Simulation summary

When SbB5P6 [Amm2] is calculated with rev-vdW-DF2, the unit cell volume is 407.9 Å³ and the number of atoms in the cell is 24.

When Pt6Si5 [P21/m] is calculated with DFT (PBEsol), the unit cell volume (Z = 2) is 332.8 Å³.

We ran DFT (PBEsol) on silver tetracyanoborate [P-43m] and found that its unit cell volume is 183.8 Å³ and its number of atoms in the cell is 10.

We ran DFT (r2SCAN) on V10Ge3Si3 [Fmm2] and found that its unit cell volume is 849.3 Å³, its number of atoms in the cell is 64 and its volume per atom is 13.27 Å³.

When K2NiMnS4 [Fddd] is calculated with DFT (r2SCAN), the unit cell volume is 1560 Å³ and the number of formula units Z is 8.

When lithium manganese(II) phosphate [Pnma] is calculated with DFT (PBEsol) (remark: not the ground state), the unit cell volume (28 atoms) is 298.0 Å³.

When MnPd2 [Pnma] is calculated with MACE-MPA-0 (machine-learned potential), the unit cell volume is 184.1 Å³ and the number of formula units Z is 4.

We ran r2SCAN+rVV10 on CaY6Te8 [Fm-3m] and found that its unit cell volume (60 atoms) is 1844 Å³.

We ran r2SCAN+U on SrErCuFeO5 [P4mm] and found that its unit cell volume is 110.6 Å³ and its number of atoms in the cell is 9.

We ran DFT (PBEsol) on Al3GaS2Se4 [Cm] and found that its unit cell volume (20 atoms) is 538.2 Å³.

We ran DFT (PBE) on tetragonal moly disilicide and found that its unit cell volume is 81.42 Å³ and its number of atoms in the cell is 6.

When Mg4AuTi5O16 [P1] is calculated with DFT (r2SCAN), the unit cell volume is 289.6 Å³ and the number of formula units Z is 1.